DFT results

At the r2SCAN with HSE06 band edges level, substitutional lanthanum on the strontium site (La_{Sr}) in rhombohedral Sr3InRhO6 (R-3c) (defect formation energy minimized over growth conditions) (remark: further charges may be stable) shows an energy of defect formation with the Fermi level at the gap centre of 0.50 eV.

According to r2SCAN with HSE06 band edges, substitutional cobalt on the magnesium site (Co_{Mg}) in trigonal Ca2MgO3 (P-3m1) (defect formation energy minimized over growth conditions) has an energy of defect formation with the Fermi level at the gap centre of 0.03 eV.

According to r2SCAN with HSE06 band edges, a titanium vacancy defect (Vac_{Ti}) in monoclinic La2Ti2SiO9 (C2/m) (4g site at (0, 0.24, 0), under growth conditions most favorable to the defect) has an energy of defect formation with the Fermi level at the gap centre of 3.81 eV.

At the r2SCAN with HSE06 band edges level, substitutional lithium on the zinc site (Li_{Zn}) in monoclinic Mg2ZnS3 (Cc) (defect formation energy minimized over growth conditions) (remark: further charges may be stable) shows an energy of defect formation with the Fermi level at the gap centre of 0.12 eV.

At the r2SCAN with HSE06 band edges level, substitutional niobium on the silicon site (Nb_{Si}) in orthorhombic BeSiAsP (I212121) (defect formation energy minimized over growth conditions) shows an energy of defect formation with the Fermi level at the gap centre of 2.58 eV.

According to r2SCAN with HSE06 band edges, N on O's site in Zn3BeO4 (Pmn21) (site 4b at 0.22 0.68 0.6, in the growth that favours it most) has an energy of defect formation with the Fermi level at the gap centre of 2.68 eV.

According to r2SCAN with HSE06 band edges, substitutional erbium on the strontium site (Er_{Sr}) in tetragonal SrCu2O4 (I41/a) (μi fixed by the host's decomposition phases) (remark: further charges may be stable) has an energy of defect formation with the Fermi level at the gap centre of -0.40 eV.

According to r2SCAN with HSE06 band edges, substitutional fluorine on the oxygen site (F_{O}) in cubic Mg6GeO8 (Fm-3m) (Wyck. 24e, frac. coords 0.23 0 0, defect's lowest-energy growth limit) has an energy of defect formation with the Fermi level at the gap centre of 0.46 eV.

At the r2SCAN with HSE06 band edges level, substitutional carbon on the oxygen site (C_{O}) in triclinic ZnGa3ON3 (P1) (lattice site 1a (0.16 0.83 0.45), host decomposition products as atomic reservoirs) (remark: further charges may be stable) shows an energy of defect formation with the Fermi level at the gap centre of 3.85 eV.

At the r2SCAN with HSE06 band edges level, Si on Al's site in Ca2Al2O5 (Fmmm) (site 8g at 0.32 0 0, in the growth that favours it most) (remark: further charges may be stable) shows an energy of defect formation with the Fermi level at the gap centre of -0.09 eV.

At the r2SCAN+rVV10 with HSE06 band edges level, Zr on La's site in KLaTe2 (R-3m) (in the growth that favours it most) (remark: further charges may be stable) shows an energy of defect formation with the Fermi level at the gap centre of -0.02 eV.

At the r2SCAN with HSE06 band edges level, a tellurium-on-sulfur antisite defect (Te_{S}) in monoclinic ordered CuInTe0.5S1.5 (C2) (Wyckoff 4c, x = 0.25, y = 0.73, z = 0.73, in the chemical potential limit that most favors the defect) shows an energy of defect formation with the Fermi level at the gap centre of 0.13 eV.